First-principles data

| Crystal | Symmetry | System | Theory | Sommerfeld coefficient γ [mJ/(mol K²)] |
|---|---|---|---|---|
| rhombohedral CoW | R3̄m, #166 | (112̄0) face, 6.7 Å slab | PBEsol+DMFT | 13.442 |